## NiPSe (Pmn21, No. 31)
DFT-PBEsol results
conventional cell volume (6 atoms): 92.32 Å³
volume per atom: 15.39 Å³